{"formula": "Sr₂Ba", "sg": "R-3m, no. 166", "xc": "r2SCAN", "wavelength at the reflectance minimum [nm]": 570, "reflectivity at the bottom of the spectral dip [%]": 51}
{"formula": "Zn₁₁RuZr", "sg": "C2/m, no. 12", "xc": "r2SCAN", "wavelength at the reflectance minimum [nm]": 440, "reflectivity at the bottom of the spectral dip [%]": 52}
{"formula": "Sc3GeN", "sg": "P4/mbm", "xc": "r2SCAN", "wavelength at the reflectance minimum [nm]": 590, "reflectivity at the bottom of the spectral dip [%]": 34}
{"formula": "IrAgZn6", "sg": "Pmm2", "xc": "r2SCAN", "wavelength at the reflectance minimum [nm]": 460, "reflectivity at the bottom of the spectral dip [%]": 49}
{"formula": "ordered Hf₀.₅Zr₂.₅Ru₂", "sg": "P4/mmm, no. 123", "xc": "r2SCAN", "wavelength at the reflectance minimum [nm]": 390, "reflectivity at the bottom of the spectral dip [%]": 48}
{"formula": "Zr₂CBi", "sg": "R-3m, no. 166", "xc": "r2SCAN", "wavelength at the reflectance minimum [nm]": 410, "reflectivity at the bottom of the spectral dip [%]": 39}
{"formula": "NbAuS₂", "sg": "P-6m2, no. 187", "xc": "r2SCAN", "wavelength at the reflectance minimum [nm]": 480, "reflectivity at the bottom of the spectral dip [%]": 27}
{"formula": "Mg2In2Sn", "sg": "C2/c", "xc": "r2SCAN", "wavelength at the reflectance minimum [nm]": 410, "reflectivity at the bottom of the spectral dip [%]": 70}
{"formula": "InHfMg", "sg": "P6₃/mmc, no. 194", "xc": "r2SCAN", "wavelength at the reflectance minimum [nm]": 660, "reflectivity at the bottom of the spectral dip [%]": 49}
{"formula": "Y2RuIrAl", "sg": "Imm2", "xc": "r2SCAN", "wavelength at the reflectance minimum [nm]": 520, "reflectivity at the bottom of the spectral dip [%]": 44}
{"formula": "SnInPd₂Ba", "sg": "P4/nmm, no. 129", "xc": "r2SCAN", "wavelength at the reflectance minimum [nm]": 670, "reflectivity at the bottom of the spectral dip [%]": 64}
{"formula": "Ti2Ni4GaAl", "sg": "P4/mmm", "xc": "r2SCAN", "wavelength at the reflectance minimum [nm]": 470, "reflectivity at the bottom of the spectral dip [%]": 43}